{"formula": "gold tin antimonide (Au4SnSb)", "sg": "P4/mmm", "xc": "hybrid DFT (HSE06)", "cell volume [Å³]": 121.2, "number of atoms in the cell": 6, "volume per atom [Å³]": 20.20}
{"formula": "Ti3Mo3IrCu", "sg": "R3", "xc": "r2SCAN+SOC", "cell volume (hexagonal axes, 24 atoms) [Å³]": 361.8}
{"formula": "zinc mercury telluride (ZnHg3Te4)", "sg": "Cm", "xc": "Stillinger-Weber (force field)", "cell volume (16 atoms) [Å³]": 516.6}
{"formula": "barium silicide (BaSi6)", "sg": "Cmcm", "xc": "DFT (r2SCAN)", "cell volume [Å³]": 561.4, "number of atoms in the cell": 28}